According to PBEsol+D3, tetragonal AlInCu2Se4 (space group #82) has a unit cell volume (16 atoms) of 353.3 Å³ and a volume per atom of 22.08 Å³.